DFT results

r²SCAN predicts that AuBa2N (R3m) has a cell volume (hexagonal axes, 12 atoms) of 336.9 Å³.
MACE-MPA-0 (machine-learned potential) predicts that Cs2InO4Tl (P2/m) has a cell volume of 146.9 Å³ and a number of atoms in the cell of 8.
PBEsol predicts that AuFeRh (P4/nmm) has a unit cell volume of 84.48 Å³, a number of formula units Z of 2 and a volume per atom of 14.08 Å³.
r2SCAN+rVV10 predicts that Cs4Ge2S7 (C2/c) has a cell volume V (52 atoms) of 1692 Å³.
PBE predicts that Ni3Os2Si2O12 (C2/m) has a unit-cell volume (Z = 2) of 365.2 Å³.
PET-OMAD-S (machine-learned potential) predicts that AsCd2HgI3 (Pm) has a volume of the unit cell of 260.9 Å³ and a number of formula units Z of 1.
HSE06 predicts that As3Be2Ge2P (C2) has a volume of the unit cell of 304.8 Å³, a number of formula units Z of 2 and a volume per atom of 19.05 Å³.
r²SCAN predicts that GeO8Zr3 (Pmmm) has a unit cell volume (Z = 1) of 144.7 Å³.
r²SCAN gives Al7Ni3 (Im-3m) a unit cell volume (Z = 4) of 573.6 Å³.
PET-OMat-S (machine-learned potential) gives Ta5CrC6 (C2/m) a volume of the unit cell (Z = 2) of 262.6 Å³.
r2SCAN+D3(BJ)-ATM+SOC gives Hf3S5Se (R3) a unit cell volume (hexagonal axes) of 623.1 Å³, a number of atoms in the cell of 27 and a volume per atom of 23.08 Å³.
r2SCAN+rVV10 gives Ag2InSbO6 (Ibca) a cell volume (Z = 8) of 1038 Å³.
r²SCAN gives vacancy-ordered double perovskite rubidium hexabromopalladate(IV) (Fm-3m) a unit cell volume (36 atoms) of 1151 Å³.
rev-vdW-DF2 gives AsClGa2 (P-6m2) a unit-cell volume (Z = 2) of 202.0 Å³.
PET-OMat (a learned potential that was trained on PBE), at its own relaxed structure and not DFT's gives alpha-potassium hydrogen fluoride a volume of the unit cell (Z = 4) of 227.5 Å³ and a volume per atom of 14.22 Å³.
optB88-vdW gives zincblende tantalum monocarbide a cell volume V of 112.1 Å³ and a number of atoms in the cell of 8.
PET-OMat-S (machine-learned potential) gives CoGe4Ni2Ru (Pm) a unit-cell volume (8 atoms) of 111.4 Å³ and a volume per atom of 13.93 Å³.
r²SCAN gives HfReW (Imma) a cell volume V (12 atoms) of 211.7 Å³ and a volume per atom of 17.64 Å³.
LDA gives 2H-GeSi a unit cell volume of 84.28 Å³ and a number of formula units Z of 2.
r2SCAN+rVV10 predicts that AsO7SbSi (P6_3) has a unit cell volume (Z = 2) of 271.1 Å³.
PBEsol gives BaCaGaIr (R3m) a conventional cell volume (hexagonal axes, 12 atoms) of 375.1 Å³.
PET-MAD-S 1.6 (machine-learned potential) predicts that Au3AsSe4 (P-43m) has a unit cell volume (8 atoms) of 177.7 Å³.
LDA predicts that As2BaCu2 (P4/nmm) has a volume of the unit cell (10 atoms) of 186.7 Å³ and a volume per atom of 18.67 Å³.
r2SCAN+D4 predicts that mercury(II) metavanadate (Pbca) has a unit-cell volume (Z = 4) of 418.7 Å³ and a volume per atom of 11.63 Å³.
rigid-ion Morse (force field) predicts that SnSiO4 (Pmn21) has a unit cell volume of 121.5 Å³, a number of atoms in the cell of 12 and a volume per atom of 10.12 Å³.
vdW-DF-cx gives perovskite lanthanum rhodium oxide a unit-cell volume (Z = 4) of 247.2 Å³.
r²SCAN gives Pb3Pt (R-3) a volume of the conventional unit cell (hexagonal axes, 24 atoms) of 666.5 Å³.
PBE predicts that GeSi3Sn2 (P3m1) has a volume of the unit cell of 153.9 Å³ and a number of atoms in the cell of 6.
r²SCAN predicts that Co2CuY6 (Immm) has a unit-cell volume (Z = 4) of 874.4 Å³.
AM05 gives BCaCu2Zn2 (P4/mmm) a volume of the conventional unit cell (Z = 1) of 87.81 Å³.
r²SCAN predicts that L10 CoPd has a cell volume (Z = 1) of 26.31 Å³ and a volume per atom of 13.15 Å³.
SG4 gives Hf2NZn (P6_3/mmc) a unit cell volume of 121.9 Å³ and a number of formula units Z of 2.